compound, symmetry, case, functional, remark, result
tetragonal CsBa₂Ta₃O₁₀, "P4/mmm, no. 123", Cs-on-Ba antisite defect (Cs(Ba)), hybrid DFT (HSE06), further charges may be stable, (0/−) thermodynamic transition level above the valence band edge 0.50 eV; (0/−) thermodynamic transition level below the conduction band edge 2.88 eV
monoclinic Cu₂HgSiTeS₃, "Cm, no. 8", Pm on the Hg site (Pm(Hg)), r²SCAN with HSE06 band edges, 4f levels left out, (+/−) thermodynamic transition level above the valence band edge 1.09 eV; (+/−) thermodynamic transition level below the conduction band edge 0.12 eV
BiTeO4, C2, "N on O's site, site 4c at 0.1 0.3 0.36", r²SCAN with HSE06 band edges, -, (+/0) thermodynamic transition level above the valence band edge 1.06 eV; (+/0) thermodynamic transition level below the conduction band edge 2.69 eV; (0/−) thermodynamic transition level above the valence band edge 1.30 eV; (0/−) thermodynamic transition level below the conduction band edge 2.44 eV
monoclinic ZrO2, P21/c, O vacancy, DFT (r2SCAN), at or just beyond a band edge in HSE06, (−/2−) thermodynamic transition level above the valence band edge 4.40 eV
orthorhombic strontium zincate (SrZnO₂), "Pnma, no. 62", Li on the Zn site (Li(Zn)), DD-RSH-CAM, further charges may be stable, (+/0) thermodynamic transition level above the valence band edge 1.45 eV; (+/0) thermodynamic transition level below the conduction band edge 3.87 eV; (0/−) thermodynamic transition level above the valence band edge 1.53 eV; (0/−) thermodynamic transition level below the conduction band edge 3.78 eV
BaSm₂PtO₅, P4/mbm, Pt on the Sm site, hybrid DFT (HSE06), 4f levels left out, (+/−) thermodynamic transition level above the valence band edge 1.02 eV; (+/−) thermodynamic transition level below the conduction band edge 2.88 eV; (−/2−) thermodynamic transition level above the valence band edge 2.25 eV; (−/2−) thermodynamic transition level below the conduction band edge 1.64 eV; (2−/3−) thermodynamic transition level above the valence band edge 2.53 eV; (2−/3−) thermodynamic transition level below the conduction band edge 1.37 eV
trigonal InSiSe₃, "P3̄1m, no. 162", P on the Se site (P(Se)), r²SCAN+rVV10 with HSE06 band edges, -, (0/−) thermodynamic transition level above the valence band edge 0.64 eV; (0/−) thermodynamic transition level below the conduction band edge 1.00 eV
"a-La–Al–O (20 at.% La, 20 at.% Al and 60 at.% O)", -, "interstitial Cu atom (Cuᵢ), mean over sites", DFT (r2SCAN), the same calculation in HSE06 failed its lab check; a learned potential made the glass, (2+/+) thermodynamic transition level above the valence band edge 0.89 eV; (+/0) thermodynamic transition level above the valence band edge 3.48 eV; (0/−) thermodynamic transition level above the valence band edge 2.93 eV; (+/−) thermodynamic transition level above the valence band edge 3.20 eV